DFT results

- cubic ordered ZrNiSn₀.₂₅Ge₀.₇₅ (space group P-43m): r2SCAN+rVV10 crystal density 7.54 g/cc, ΔE vs. competing phases 22 meV per atom, cohesive energy of the solid 5.74 eV atom⁻¹
- tetragonal ZrWGe₂Si₂ (space group P4mm): r²SCAN electron-phonon resistivity at 300 K 21.4 μΩ cm
- NaCuNi2F8 (space group Cmmm): r2SCAN+U electron effective mass 2.10 m0
- orthorhombic ordered Ba₀.₅Sr₀.₅Ir (space group Amm2): r²SCAN ε″ (interband, 0.5 eV) 34, ε″ (interband, 0.75 eV) 16, ε″ (interband, 1 eV) 11, ε″ (interband, 1.25 eV) 11, ε″ (interband, 1.5 eV) 12, ε″ (interband, 2 eV) 13